Calculated properties

- chalcomenite (CuSeO3·2H2O): r2SCAN and HSE06 static permittivity 5.3
- orthorhombic Ca2MgSb2 (Cmc21): r2SCAN and r2SCAN+rVV10 static permittivity 16.8
- rhombohedral RbCeSe2 (R-3m): r2SCAN+rVV10 and HSE06 static permittivity 10.7
- MgCd2ZnSe4 (R3m): r2SCAN+D3(BJ) static permittivity 9.0
- RbYLuF7 (Amm2): DFT-r2SCAN static permittivity 8.3
- rhombohedral ZnAlAsS (R3m), (10-10) in-plane biaxial strain of +1%: DFT-r2SCAN static permittivity 9.9
- orthorhombic Rb2Cu2SSe (Amm2): DFT-r2SCAN static permittivity 7.1
- Co(SO4)2 (C2/m): r2SCAN+U+rVV10 and HSE06 static permittivity 7.8
- orthorhombic ZnNiPt2O6 (Cmmm): r2SCAN+U static permittivity 12.4
- rhombohedral BaNi2(AsO4)2 (R-3): r2SCAN+U and HSE06 static permittivity 10.0
- orthorhombic AgFe(SeO3)2 (Pna21): r2SCAN+U and HSE06 static permittivity 10.5
- orthorhombic GaSiAs (P212121): r2SCANh static permittivity 19.4
- rhombohedral RbBe2(BO3)F2 (R32): DFT-r2SCAN static permittivity 4.8
- rhombohedral Al4C3 (R-3m), shear strain of +2.25% between the [1-100] and [0001] directions: DFT-PBEsol static permittivity 17.4
- rhombohedral YTlTe2 (R-3m): DFT-r2SCAN static permittivity 20.8
- Rb2Te2 (P-62m): r2SCAN and r2SCAN+rVV10 static permittivity 5.8